{"compound": "rhombohedral KScIn2Br6", "space_group": "R-3, No. 148", "method": "r2SCAN with spin–orbit coupling", "hole-band spin splitting [meV]": 0.00, "spin-splitting parameter α of the valence band [eV Å]": 0.00, "spin-orbit-induced spin splitting in the conduction band [meV]": 0.00, "spin-splitting coefficient αCB [eV Å]": 0.00}